Simulation summary

Q: What does r²SCAN give for NiCu$_{2}$Se$_{4}$ (P$\bar{1}$)?
A: The mean Cu Bader volume is 12.3 Å3, the mean Ni Bader volume is 11.1 Å3 and the mean Se Bader volume is 22.5 Å3.

Q: What does r²SCAN give for Zn$_{2}$CuLa$_{8}$ (C2/m)?
A: The mean La Bader volume is 30.5 Å3, the mean Cu Bader volume is 28.8 Å3 and the mean Zn Bader volume is 30.5 Å3.

Q: What does r²SCAN give for ZnBaAsF (P4/nmm)?
A: The mean Ba Bader volume is 24.8 Å3, the mean Zn Bader volume is 14.9 Å3, the mean As Bader volume is 31.1 Å3 and the mean F Bader volume is 14.9 Å3.

Task: estimate the r²SCAN result for IrNi$_{6}$Cr (I4/mmm).
Answer: mean Cr Bader volume 9.1 Å3, mean Ni Bader volume 10.7 Å3 and mean Ir Bader volume 16.8 Å3